{"compound": "CsUO3Cl", "space_group": "P21/m", "method": "GGA-PBEsol", "volume of the conventional unit cell [Å³]": 268.5, "number of formula units Z": 2}